Computed values

r2SCAN+rVV10 run on MgLiNaSiS4 (space group Pc) finished: net magnetic moment = 0.00 μB/formula unit
r2SCAN meta-GGA run on K3CaPu2O9 (potassium calcium plutonium oxide) (space group P-3m1) finished: net magnetic moment = 1.00 μB/formula unit
HSEsol run on lithium hexafluoroplumbate (space group P42/mnm) finished: net magnetic moment = 0.00 μB/formula unit
r2SCAN+rVV10 run on Li2TlMgBr6 (space group P-1) finished: net magnetic moment = 0.00 μB/formula unit
r2SCAN meta-GGA run on Rb2SnP2 (rubidium tin phosphide) (space group Ibam) finished: net magnetic moment = 0.00 μB/formula unit
PBEsol+SOC run on Ce-Au-Al compound CeAu2Al (space group Fm-3m) finished: net magnetic moment = 0.38 μB/formula unit
DFT (PBE) run on scandium monogermanide (space group Cmcm) finished: net magnetic moment = 0.00 μB/formula unit
r2SCAN meta-GGA run on Rb3GaTe3 (rubidium gallium telluride) (space group C2/m) finished: net magnetic moment = 0.00 μB/formula unit
r2SCAN+D3 run on matlockite-type bismuth oxyiodide finished: net magnetic moment = 0.00 μB/formula unit
r2SCAN meta-GGA run on Fr2MoAuI6 (space group Fm-3m) (remark: another spin order may be lower) finished: net magnetic moment = 3.0 μB/formula unit
r2SCAN+rVV10 run on CsMgFeS3 (cesium magnesium iron sulfide) (space group Cmcm) finished: net magnetic moment = 0.00 μB/formula unit
r2SCAN meta-GGA run on sulvanite-type copper vanadium telluride finished: net magnetic moment = 0.00 μB/formula unit
HSE06+D3 run on Mg2P2Se6 (space group R-3) finished: net magnetic moment = 0.00 μB/formula unit
r2SCAN meta-GGA run on SnGaMgCu3O6 (space group C2) finished: net magnetic moment = 0.00 μB/formula unit
optB86b-vdW run on sodium hexafluoroniobate (space group R-3) finished: net magnetic moment = 0.00 μB/formula unit
DFT (PBE) run on Tb-Au-Zn compound TbAuZn (space group Pnma) (remark: 4f moments left out) finished: net magnetic moment = 0.00 μB/formula unit
r2SCAN meta-GGA run on Fe4Ge3 (iron germanide) (space group P-3m1) (remark: the magnetic order is undecided) finished: net magnetic moment = 0.1 μB/formula unit
r2SCAN meta-GGA run on vanadium monoxide (space group P63/mmc) finished: net magnetic moment = 0.00 μB/formula unit
r2SCAN+U run on CeYSc2O6 (cerium yttrium scandium oxide) (space group Pmc21) (remark: the magnetic order is undecided) finished: net magnetic moment = 1.0 μB/formula unit
r2SCAN meta-GGA run on Pd3GeSi2 (space group P21/c) finished: net magnetic moment = 0.00 μB/formula unit
HSE06 hybrid DFT run on Pb3As4O9 (space group R3) finished: net magnetic moment = 0.00 μB/formula unit
r2SCAN meta-GGA run on Ta-Ni compound Ta3Ni4 (space group I4/mmm) finished: net magnetic moment = 0.00 μB/formula unit
r2SCAN meta-GGA run on Na2AuSbS4 (space group I-42m) finished: net magnetic moment = 0.00 μB/formula unit
DFT (PBEsol) run on BiSbO3 (space group Pna21) finished: net magnetic moment = 0.00 μB/formula unit
DFT-LDA run on CoPdNi2N (cobalt palladium nickel nitride) (space group P4/mmm) finished: net magnetic moment = 2.55 μB/formula unit
r2SCAN+rVV10 run on ScBi2O4I (space group P4/mmm) finished: net magnetic moment = 0.00 μB/formula unit
r2SCAN meta-GGA run on Ga2ReN3 (gallium rhenium nitride) (space group Cmc21) finished: net magnetic moment = 0.00 μB/formula unit
r2SCAN meta-GGA run on Os-Be-Al compound Os2BeAl (space group Fm-3m) finished: net magnetic moment = 0.00 μB/formula unit
rVV10 run on Fe3PdC (iron palladium carbide) (space group Pm-3m) finished: net magnetic moment = 6.50 μB/formula unit
r2SCAN+U run on ZnNi3O5 (zinc nickel oxide) (space group Pbcm) (remark: the magnetic order is undecided) finished: net magnetic moment = 4.00 μB/formula unit
PBEsol+SOC run on SrVNiAs2 (strontium vanadium nickel arsenide) (space group I-4m2) (remark: other calculations of this phase find no net moment) finished: net magnetic moment = 1.01 μB/formula unit
PBE+U run on MgGdEuP2 (magnesium gadolinium europium phosphide) (space group Cmc21) (remark: another spin order may be lower) finished: net magnetic moment = 14.90 μB/formula unit